First-principles data

PET-OMAD-S (machine-learned potential) predicts that the magnesium yttrium zirconium carbide MgYZr$_{2}$C [P4/mmm] has a lowest zone-centre optic mode frequency (negative when imaginary) of 129.2 cm-1. r2SCAN meta-GGA predicts that the lead uranium oxide PbUO$_{4}$ [Pbcm] (at 300 K) has a κ$_{L}$ along a in a single 100 nm grain of 0.85 W/(m K), a phonon thermal conductivity in the b direction inside one 100 nm grain of 1.7 W/(m K) and an intragrain lattice thermal conductivity along c for a grain size of 100 nm of 1.8 W/(m K). r2SCAN meta-GGA gives BaCu(PO$_{4}$)Cl [P2$_{1}$2$_{1}$2$_{1}$] a stiffness matrix element C$_{44}$ of 42.5 GPa, a stiffness matrix element C$_{55}$ of 29.3 GPa and a stiffness matrix element C$_{66}$ of 36.4 GPa. r2SCAN with HSE06 band edges gives the HfC/AlP(110) interface (remark: this method failed a lab check: a barrier's change between two contacts on one III–V crystal; this method failed a lab check: a barrier's change between two nitrides or other such compounds on Si or Ge) an electron barrier height of 0.51 eV and a hole barrier height of 1.75 eV. r2SCAN meta-GGA predicts that intermetallic Y$_{2}$PdZn$_{4}$Ga$_{3}$ [P$\bar{4}$m2] has a mean atomic volume of 17.9 Å³/atom. r2SCAN+rVV10 gives I-Cu$_{2}$WSe$_{4}$ (at 300 K) a lattice thermal conductivity (κ$_{l}$) along [100] of 6.2 W/(m K), a κ$_{L}$ along b of 6.2 W/(m K) and a lattice thermal conductivity κ$_{l}$ in the c direction of 1.3 W/(m K). HSE06 hybrid DFT predicts that YP3O9 [Cc] has a theoretical band gap of 7.66 eV. HSE06 hybrid DFT gives Al substituting for Sc (AlSc) in B-type Sc$_{2}$O$_{3}$ (site 4i at 0.47 0 0.18) (remark: further charges may be stable) a transition level (2+/0) above E$_{v}$ of 0.47 eV and a transition level (2+/0) below E$_{c}$ of 4.76 eV. HSE06 hybrid DFT predicts that C6ON2S4F [Cmc21] has a theoretical band gap of 0.05 eV. r2SCAN meta-GGA predicts that RbSnPO4 [P21/m] has a V$_{zz}$(Rb) of -3.14 ×10²¹ V/m², an EFG asymmetry (Rb) of 0.83, an absolute value of eQV_zz/h at the rubidium nucleus of 10.1 MHz, a highest nuclear quadrupole resonance frequency of rubidium of 5.63 MHz, a V$_{zz}$(Sn) of -26.6 ×10²¹ V/m² and an EFG asymmetry (Sn) of 0.03. r2SCAN meta-GGA predicts that the barium indium ruthenium oxide BaIn$_{2}$RuO$_{6}$ [P$\bar{1}$] has a net magnetic moment μ of 0.00 Bohr magnetons per atom. HSE06 hybrid DFT predicts that a disordered solid solution of Ga$_{1.75}$Y$_{0.25}$O$_{3}$ [C2/m] has a theoretical E$_{g}$^SOC of 4.09 eV. r2SCAN meta-GGA predicts that the strontium palladium phosphide SrPd$_{5}$P$_{3}$ [Cmcm] has an interband imaginary permittivity ε″ at 3 eV of 8.4 and an interband imaginary permittivity ε″ at 5 eV of 5.8. r2SCAN meta-GGA predicts that Ag$_{13}$(AsO$_{4}$)$_{3}$I$_{4}$ [P2$_{1}$/m] has a 4d orbital population per Ag atom (occupied states) of 9.9, a centroid of the occupied Ag 4d PDOS (E$_{VBM}$ = 0) of -2.51 eV, a 4s orbital population per As atom (occupied states) of 0.5, a centroid of the occupied As 4s PDOS (E$_{VBM}$ = 0) of -9.38 eV, a 4p orbital population per As atom (occupied states) of 1.2 and a centroid of the occupied As 4p PDOS (E$_{VBM}$ = 0) of -5.72 eV. HSE06 hybrid DFT predicts that the scandium tin telluride Sc$_{4}$SnTe$_{3}$ [I4/mmm] has a theoretical band gap of 0.00 eV. r2SCAN meta-GGA gives intermetallic SrPdAl$_{4}$ [Cmcm] a 4d orbital population per Pd atom (occupied states) of 9.3, an occupied Pd 4d band centre relative to E$_{F}$ of -4.27 eV, a 3p orbital population per Al atom (occupied states) of 2.2 and an occupied Al 3p band centre relative to E$_{F}$ of -2.85 eV. r2SCAN+rVV10 with HSE06 band edges gives Fm-3m SrTe(100) on F-43m GaAs(110) a VBO (SrTe relative to GaAs) of -0.183 eV and a CBO (SrTe relative to GaAs) of 0.709 eV. WC predicts that SrRuZnH6 [R3m] has a formation energy per atom of -0.32 eV per atom. r2SCAN+rVV10 predicts that intermetallic SrLa$_{5}$Bi$_{6}$ [C2/m] has a stiffness matrix element C$_{11}$ of 78.3 GPa, a stiffness matrix element C$_{12}$ of 27.7 GPa, a stiffness matrix element C$_{13}$ of 39.9 GPa, a stiffness matrix element C$_{22}$ of 78.4 GPa, a stiffness matrix element C$_{23}$ of 40.1 GPa and a stiffness matrix element C$_{33}$ of 66.1 GPa. rVV10 predicts that Ge$_{2}$MnSe$_{4}$ [R$\bar{3}$m] has a K$_{0}$ of 31 GPa. r2SCAN+rVV10 shifted to the HSE06 gap gives ordered K$_{1.5}$Na$_{0.5}$S [Ibam] a RI (long-wavelength limit) of 1.82, a high-frequency dielectric constant of 3.29, a refractive index at 589 nm of 1.89, a zero-frequency electronic birefringence Δn(0) of 0.018, a birefringence (λ = 589 nm) of 0.020 and an Abbe number of 15. r2SCAN meta-GGA gives the radium zirconium tantalum oxide Ra$_{2}$ZrTaO$_{6}$ [R$\bar{3}$m] a formation energy per atom of -3.28 eV per atom. r2SCAN+rVV10 gives Cu$_{3}$O$_{2}$(AsF$_{6}$) [C2/m] a net magnetic moment μ of 0.17 Bohr magnetons per atom. r2SCAN meta-GGA gives intermetallic CaZn$_{2}$Al$_{4}$ [Cmmm] an elastic shear modulus of 30.4 GPa, a modulus of elasticity of 80.0 GPa, a Poisson ratio (ν) of 0.31, a mass density of 3.62 g/cm³, a hydrostatic bulk modulus of 71.4 GPa and an elastic anisotropy (universal index) of 0.72. r2SCAN with spin–orbit coupling gives electron carriers in MgGeO$_{3}$ [P2$_{1}$/m] a S (600 K, doping 1e+18 cm⁻³) of -464 μV K⁻¹, a S (600 K, doping 1e+19 cm⁻³) of -270 μV K⁻¹ and a S (600 K, doping 1e+20 cm⁻³) of -105 μV K⁻¹. DFT-LDA gives a sheet of TiSnSe4 [P2/c] (1 layer) an energy of cleavage of 0.24 J m-2. r2SCAN meta-GGA predicts that a neutral O vacancy (VO) in strontium gallium oxide SrGa$_{4}$O$_{7}$ [C2/c] has a net moment change per monovacancy (ΔM$_{vac}$) of 0.00 Bohr magnetons. r2SCAN+U+rVV10 predicts that MoO(HSO4)(SO4) [P21/c] has a 2p orbital population per O atom (occupied states) of 4.8 and a centroid of the occupied O 2p PDOS (E$_{VBM}$ = 0) of -3.46 eV. HSE06 hybrid DFT predicts that Ba$_{2}$TeSe$_{4}$ [P2$_{1}$/m] has a theoretical direct band gap of 1.50 eV, a theoretical E$_{g}$^SOC of 1.45 eV and a theoretical E$_{g}$^dir (with SOC) of 1.45 eV. PBE0 predicts that Ga on Mg's site next to Li on Mg's site in MgO [Fm-3m] has a pairing energy for ($\mathrm{Ga_{Mg}}$-$\mathrm{Li_{Mg}}$)$^{+}$ from $\mathrm{Ga_{Mg}}^{+}$ + $\mathrm{Li_{Mg}}^{0}$ (positive means attraction) of 0.13 eV, a pairing energy for ($\mathrm{Ga_{Mg}}$-$\mathrm{Li_{Mg}}$)$^{0}$ from $\mathrm{Ga_{Mg}}^{+}$ + $\mathrm{Li_{Mg}}^{-}$ (positive means attraction) of 0.47 eV and a pairing energy for ($\mathrm{Ga_{Mg}}$-$\mathrm{Li_{Mg}}$)$^{2-}$ from $\mathrm{Ga_{Mg}}^{-}$ + $\mathrm{Li_{Mg}}^{-}$ (positive means attraction) of -0.37 eV. r2SCAN+rVV10 gives the sodium lanthanum scandium telluride Na$_{2}$LaScTe$_{4}$ [P2/m] a shortest Sc–Te bond length of 2.98 Å, a shortest Na–Te bond length of 3.14 Å and a shortest La–Te bond length of 3.18 Å. r2SCAN meta-GGA gives intermetallic ScMg$_{2}$Au [F$\bar{4}$3m] a 3d orbital population per Sc atom (occupied states) of 2.3, an occupied Sc 3d band centre relative to E$_{F}$ of -1.46 eV, a 5d orbital population per Au atom (occupied states) of 9.6 and an occupied Au 5d band centre relative to E$_{F}$ of -4.94 eV.